Calculated properties

| Crystal | Space group | Method | Mean atomic volume [A^3/atom] |
|---|---|---|---|
| Y3CuIn5 | P-62m | DFT-r2SCAN | 23.9 |
| Sc4CoCu3 | Pmm2 | MACE-MPA-0 (machine-learned potential) | 17.5 |
| tetragonal Ti2TaIr | P4/mmm | DFT-PBEsol | 15.6 |
| orthorhombic Mg2RuIn | Immm | DFT-r2SCAN | 17.8 |